Computed values

[r2SCAN] BaCa₂MgSi₂O₈ in P3̄, trigonal: CBM shift per unit temperature at 300 K excluding lattice expansion = -0.50 meV/K, zero-point renormalization of the conduction band minimum at fixed lattice parameters = -239 meV, CBM renormalization at 300 K without thermal expansion = -321 meV
[r2SCAN] Cu₂AlBSe₄ in I4̄, tetragonal: CBM shift per unit temperature at 300 K excluding lattice expansion = -0.20 meV/K, zero-point renormalization of the conduction band minimum at fixed lattice parameters = -35 meV, CBM renormalization at 300 K without thermal expansion = -77 meV
[r2SCAN] corundum-type Mg₄Ta₂O₉: CBM shift per unit temperature at 300 K excluding lattice expansion = -0.29 meV/K, zero-point renormalization of the conduction band minimum at fixed lattice parameters = -305 meV, CBM renormalization at 300 K without thermal expansion = -342 meV
[r2SCAN] BiSiTe3 in P-31m: CBM shift per unit temperature at 300 K excluding lattice expansion = -0.34 meV/K, zero-point renormalization of the conduction band minimum at fixed lattice parameters = -30 meV, CBM renormalization at 300 K without thermal expansion = -113 meV